crystal; symmetry; functional; remark; result; measured
Ba₃LiO₆Sb; R3̄c; DFT-r2SCAN; -; "energy above the hull (EAH) 0.0 meV/atom; cohesive energy per atom 5.02 eV/atom; density ρ 5.97 g/cm3; ΔHf (incl. SOC) -2.535 eV/atom"; -
Ag₂F₂₃K₃Zr₄; P2₁/c; DFT-r2SCAN; -; "energy above the hull (EAH) 2 meV/atom; cohesive energy per atom 5.00 eV/atom; density ρ 4.23 g/cm3"; -
NaRb₇Si₈; Pa3̄; DFT-r2SCAN; -; "energy above the hull (EAH) 0.0 meV/atom; cohesive energy per atom 2.86 eV/atom; density ρ 2.51 g/cm3"; -
B₃H₈Na; Pmmn; r²SCAN+rVV10; -; "energy above the hull (EAH) 62 meV/atom; cohesive energy per atom 3.43 eV/atom; density ρ 1.04 g/cm3"; -
C₁₆H₁₀Fe₄O₁₂S₄; P1̄; r²SCAN+rVV10; -; "energy above the hull (EAH) 272 meV/atom; cohesive energy per atom 5.15 eV/atom; density ρ 2.01 g/cm3"; -
Li₂NiO₄Sn; I4̄m2; r²SCAN+U; -; "energy above the hull (EAH) 12 meV/atom; density ρ 5.56 g/cm3; ΔHf (incl. SOC) -1.895 eV/atom"; -
Br₆I₂Pu; C2/c; r²SCAN+rVV10; -; "energy above the hull (EAH) 53 meV/atom; cohesive energy per atom 2.58 eV/atom; density ρ 4.73 g/cm3; ΔHf (incl. SOC) -0.872 eV/atom"; -
F₂MgSSr; P4mm; DFT-r2SCAN; -; "energy above the hull (EAH) 78 meV/atom; cohesive energy per atom 4.85 eV/atom; density ρ 3.46 g/cm3"; -
AgBaPrSSe₂; Cmcm; r²SCAN+rVV10; 4f levels left out; "energy above the hull (EAH) 0.0 meV/atom; density ρ 5.91 g/cm3"; -
CuPbS₃Y; Pnma; DFT-r2SCAN; -; "energy above the hull (EAH) 0.0 meV/atom; cohesive energy per atom 4.59 eV/atom; density ρ 5.79 g/cm3; ΔHf (incl. SOC) -1.262 eV/atom"; CuPbS3Y (orthorhombic): density 5.818 g/cm³ (calculated from lattice parameters, X-ray diffraction)
Al₂CaHLaMgO₁₃Si₃; P2₁/m; DFT-r2SCAN; -; "energy above the hull (EAH) 0.0 meV/atom; cohesive energy per atom 6.27 eV/atom; density ρ 3.93 g/cm3"; -
C16H16ClMnN2O3; P21; r²SCAN+rVV10; -; "energy above the hull (EAH) 183 meV/atom; cohesive energy per atom 4.98 eV/atom; density ρ 1.65 g/cm3"; -
GaCrSe3; P21/m; r²SCAN+rVV10; -; "energy above the hull (EAH) 57 meV/atom; cohesive energy per atom 3.70 eV/atom; density ρ 5.08 g/cm3"; -
AlCs₁₀O₅; Pnnm; r²SCAN+rVV10; -; "energy above the hull (EAH) 0.0 meV/atom; cohesive energy per atom 3.04 eV/atom; density ρ 2.99 g/cm3"; -
Ca3Ta2O8; C2/c; DFT-r2SCAN; -; "energy above the hull (EAH) 58 meV/atom; cohesive energy per atom 6.73 eV/atom; density ρ 5.55 g/cm3; ΔHf (incl. SOC) -3.277 eV/atom"; -
Cl₆NdPr; P6̄; r²SCAN+rVV10; 4f levels left out; "energy above the hull (EAH) 1 meV/atom; density ρ 4.07 g/cm3"; -